Calculated properties

With DFT-r2SCAN, we obtain for RhGe₂ (I4/mcm) a permittivity at 633 nm (ε1) of -1.6 and a permittivity at 633 nm (ε2) of 21. With DFT-r2SCAN, we obtain for Ca₂AgGa₆Sn (P-4m2) a permittivity at 633 nm (ε1) of 0.71 and a permittivity at 633 nm (ε2) of 26. Calculations on CaAg3Al2 (P6/mmm) with DFT-r2SCAN yield a permittivity at 633 nm (ε1) of -5.5 and a permittivity at 633 nm (ε2) of 13. With DFT-r2SCAN, we obtain for Au₃Ga₂Bi₂ (C2/m) a permittivity at 633 nm (ε1) of -11 and a permittivity at 633 nm (ε2) of 24. With r2SCAN+rVV10, we obtain for CaLa₂As₃ (P-3m1) a permittivity at 633 nm (ε1) of 3.3 and a permittivity at 633 nm (ε2) of 5.6. With DFT-r2SCAN, we obtain for La₃Ni₄Si₄ (Immm) a permittivity at 633 nm (ε1) of 0.80 and a permittivity at 633 nm (ε2) of 12. Calculations on Y₂ScHf₃N₆ (C2/m) with DFT-r2SCAN yield a permittivity at 633 nm (ε1) of -5.2 and a permittivity at 633 nm (ε2) of 1.0. With DFT-r2SCAN, we obtain for Pd₈Ga₂Te (Immm) a permittivity at 633 nm (ε1) of -6.1 and a permittivity at 633 nm (ε2) of 22. With DFT-r2SCAN, we obtain for Mg3Au2Zn2 (Cmmm) a permittivity at 633 nm (ε1) of -22 and a permittivity at 633 nm (ε2) of 16. Calculations on YNiGa₂ (Cmcm) with DFT-r2SCAN yield a permittivity at 633 nm (ε1) of -5.7 and a permittivity at 633 nm (ε2) of 21. With r2SCAN+rVV10, we obtain for La₃ZnN (Pnma) a permittivity at 633 nm (ε1) of -2.4 and a permittivity at 633 nm (ε2) of 20. With DFT-r2SCAN, we obtain for ScAu2Zn2 (I4/mmm) a permittivity at 633 nm (ε1) of -9.2 and a permittivity at 633 nm (ε2) of 15. Calculations on YScW₂C₃ (Cm) with DFT-r2SCAN yield a permittivity at 633 nm (ε1) of -0.46 and a permittivity at 633 nm (ε2) of 14. With DFT-r2SCAN, we obtain for Zr₂Co₃Ni (R-3m) a permittivity at 633 nm (ε1) of -3.9 and a permittivity at 633 nm (ε2) of 28. Calculations on CaMg₂Cu (P4/nmm) with DFT-r2SCAN yield a permittivity at 633 nm (ε1) of -18 and a permittivity at 633 nm (ε2) of 9.9. With DFT-r2SCAN, we obtain for Pt₅Zn₄Ga (P4/mmm) a permittivity at 633 nm (ε1) of -5.2 and a permittivity at 633 nm (ε2) of 13. With DFT-r2SCAN, we obtain for VIrAl₂ (Fm-3m) a permittivity at 633 nm (ε1) of 4.4 and a permittivity at 633 nm (ε2) of 6.3. Calculations on Zr₂ZnAs (Amm2) with DFT-r2SCAN yield a permittivity at 633 nm (ε1) of 2.5 and a permittivity at 633 nm (ε2) of 16. With DFT-r2SCAN, we obtain for Ni₁₂B₅As (Immm) a permittivity at 633 nm (ε1) of -6.2 and a permittivity at 633 nm (ε2) of 19. With DFT-r2SCAN, we obtain for Y₆C₂ON₂ (C2/m) a permittivity at 633 nm (ε1) of 5.1 and a permittivity at 633 nm (ε2) of 7.3. With DFT-r2SCAN, we obtain for Ca₂Ag₄ZnGa₃ (P-4m2) a permittivity at 633 nm (ε1) of -18 and a permittivity at 633 nm (ε2) of 8.6. With DFT-r2SCAN, we obtain for Mg₄PdPtSi₂ (P-6m2) a permittivity at 633 nm (ε1) of 7.0 and a permittivity at 633 nm (ε2) of 20. With DFT-r2SCAN, we obtain for Sr₃Pt₇Ag₂ (R-3m) a permittivity at 633 nm (ε1) of -7.8 and a permittivity at 633 nm (ε2) of 23. With DFT-r2SCAN, we obtain for Sc₈As₃NS₃ (R-3m) a permittivity at 633 nm (ε1) of 4.4 and a permittivity at 633 nm (ε2) of 6.6.